crystal; space group; theory; result
La2O2BrI; P4mm; SCAN+rVV10; unit cell volume (6 atoms) 143.6 Å³
SiSeS; P2/m; PET-OMat-S+D3(BJ) (machine-learned potential); "unit cell volume 118.8 Å³; number of atoms in the cell 6"